Simulation summary

Task: estimate the DFT (r2SCAN) result for tetragonal Mn5Fe3Co4Sn2Si2 [I-42m, #121].
Answer: density of states within about 0.4 eV of the Fermi energy 0.798 states/eV per atom, spin polarisation of the electronic states near the Fermi level -43.09 % and largest atomic spin magnetic moment 3.319 μB

Q: What does optPBE-vdW give for the point defect Re(Ti) in L12 TiRh3 (1 of 8 replaced)?
A: The density of states within about 0.4 eV of the Fermi energy is 0.777 states/eV per atom.

Task: estimate the HISS result for the point defect S(Se) (site 1 of 8) in trigonal Ta2WMoSe8 [P3m1, #156] (1 of 24 replaced).
Answer: density of states within about 0.4 eV of the Fermi energy 0.282 states/eV per atom

Q: What does HSEsol give for Co substituting for Ni in YNi4Zn8 [C2/m] (1 in 8)?
A: The density of states within about 0.4 eV of the Fermi energy is 0.398 states/eV per atom.

Q: What does hybrid DFT (HSE06) give for trigonal SrCaAu2Bi2 [P3m1, #156] ((1+1) SL)?
A: The density of states within about 0.4 eV of the Fermi energy is 0.050 states/eV per atom.

Q: What does optB88-vdW give for trigonal InAlNAs [P3m1, #156]?
A: The density of states within about 0.4 eV of the Fermi energy is 0.099 states/eV per atom.

Task: estimate the hybrid DFT (HSE06) result for monoclinic Ti8Si2C3N [Cm, #8] (under +4.5% shear between [001] and [010]).
Answer: density of states within about 0.4 eV of the Fermi energy 0.322 states/eV per atom, strain energy E_s 12.78 meV atom⁻¹ and shear stress τ 7.346 GPa

Q: What does hybrid DFT (HSE06) give for the point defect V(Ge)^{0} in tetragonal BaMg4Ge2Si [P4/mmm, #123] (periodic cell with 32 atoms)?
A: The density of states within about 0.4 eV of the Fermi energy is 0.115 states/eV per atom.

Task: estimate the mTASK result for hexagonal Fe3InSn2 [P6/mmm, #191].
Answer: density of states within about 0.4 eV of the Fermi energy 0.383 states/eV per atom and largest atomic spin magnetic moment 2.634 μB

Q: What does DFT (PBEsol) give for rhombohedral La4Al3 [R-3, #148]?
A: The density of states within about 0.4 eV of the Fermi energy is 0.997 states/eV per atom, the G_Hill is 17.62 GPa, the Hill-averaged Young's modulus is 47.35 GPa, the elastic stiffness coefficient c11 is 85.19 GPa, the elastic stiffness coefficient c12 is 41.64 GPa and the elastic stiffness coefficient c13 is 24.73 GPa.

Q: What does r2SCAN+SOC give for monoclinic Nb4TaTi3Si4 [C2/m, #12]?
A: The density of states within about 0.4 eV of the Fermi energy is 0.566 states/eV per atom.

Task: estimate the WC result for tetragonal Zr6CB5 [P4/mmm, #123].
Answer: density of states within about 0.4 eV of the Fermi energy 0.559 states/eV per atom

Q: What does DFT (r2SCAN) give for the point defect Fe(Cu) (site 4 of 5) in monoclinic CoCu7 [P2/m, #10] (1 of 28 replaced)?
A: The density of states within about 0.4 eV of the Fermi energy is 0.415 states/eV per atom, the spin polarisation of the electronic states near the Fermi level is -33.17 %, the M_tot per cell is 10.16 μB and the largest atomic spin magnetic moment is 3.089 μB.

Q: What does hybrid DFT (HSE06) give for Ti2MoSb [P4/mmm]?
A: The density of states within about 0.4 eV of the Fermi energy is 0.495 states/eV per atom.

Task: estimate the HSEsol result for Sn substituting for In in Sr2Pt4Zn3In [P-4m2] (1 in 4).
Answer: density of states within about 0.4 eV of the Fermi energy 0.294 states/eV per atom

Q: What does hybrid DFT (HSE06) give for the point defect I(Se) (site 1 of 2) in monoclinic Zr6C2NSe3 [C2/m, #12] (1 of 9 replaced)?
A: The density of states within about 0.4 eV of the Fermi energy is 0.357 states/eV per atom.

Q: What does LAK give for hexagonal Ru3Ge [P6_3/mmc, #194] (remark: doubtful: the average over energy may be far from the value at the Fermi level itself, and can even change the other way)?
A: The density of states within about 0.4 eV of the Fermi energy is 1.305 states/eV per atom.

Q: What does hybrid DFT (HSE06) give for hexagonal VP [P-6m2, #187]?
A: The density of states within about 0.4 eV of the Fermi energy is 0.281 states/eV per atom.

Q: What does DFT (r2SCAN) give for the point defect Sn(Bi) (site 2 of 2) in rhombohedral MgFeBi2O6 [R3, #146] (1 of 8 replaced)?
A: The density of states within about 0.4 eV of the Fermi energy is 0.046 states/eV per atom, the spin polarisation of the electronic states near the Fermi level is 79.52 %, the M_tot per cell is 17 μB and the largest atomic spin magnetic moment is 4.003 μB.

Task: estimate the DFT (PBEsol) result for tetragonal MgAu4As2 [P4_2/mnm, #136].
Answer: density of states within about 0.4 eV of the Fermi energy 0.224 states/eV per atom

Q: What does DFT (PBEsol) give for the point defect Si(Ga) in triclinic In3GaNAs3 [P1, #1] (1 of 4 replaced)?
A: The density of states within about 0.4 eV of the Fermi energy is 0.123 states/eV per atom.

Q: What does DFT (r2SCAN) give for hexagonal TiWCo4 [P-6m2, #187]?
A: The density of states within about 0.4 eV of the Fermi energy is 1.121 states/eV per atom, the spin polarisation of the electronic states near the Fermi level is -28.09 % and the largest atomic spin magnetic moment is 1.765 μB.

Q: What does DFT (PBEsol) give for the point defect W(Ti) in MoSi2-type Ti2Pd [I4/mmm, #139] (1 of 18 replaced)?
A: The density of states within about 0.4 eV of the Fermi energy is 0.836 states/eV per atom.

Q: What does DFT (PBEsol) give for Fe substituting for Ni (next to 6 Al, 2 Cu and 6 Ni) in Ni6CuAl5 [Immm] (8.33% Fe)?
A: The density of states within about 0.4 eV of the Fermi energy is 0.552 states/eV per atom, the spin polarisation of the electronic states near the Fermi level is -2.67 %, the M_tot per cell is 1.047 μB and the largest atomic spin magnetic moment is 0.824 μB.